DFT results

Be7SiN6 (R-3m) / DD-RSH-CAM / calculated minimum direct energy gap less the fundamental gap with the dielectric-dependent range-separated hybrid DD-RSH-CAM 0.00 eV
YLa3Se6 (R-3) / DD-RSH-CAM with spin-orbit coupling / calculated minimum direct energy gap less the fundamental gap with the dielectric-dependent range-separated hybrid DD-RSH-CAM 0.04 eV
ordered Ga0.5Al0.5Sb (P-4m2) / DD-RSH-CAM with spin-orbit coupling / calculated minimum direct energy gap less the fundamental gap with the dielectric-dependent range-separated hybrid DD-RSH-CAM 0.05 eV
AgBSe2 (I-42d) / DD-RSH-CAM with spin-orbit coupling / calculated minimum direct energy gap less the fundamental gap with the dielectric-dependent range-separated hybrid DD-RSH-CAM 0.01 eV
ZnKAs (P63/mmc) / DD-RSH-CAM with spin-orbit coupling / calculated minimum direct energy gap less the fundamental gap with the dielectric-dependent range-separated hybrid DD-RSH-CAM 0.00 eV
Sr3Al2O6 (C2/c) / DD-RSH-CAM with spin-orbit coupling / calculated minimum direct energy gap less the fundamental gap with the dielectric-dependent range-separated hybrid DD-RSH-CAM 0.01 eV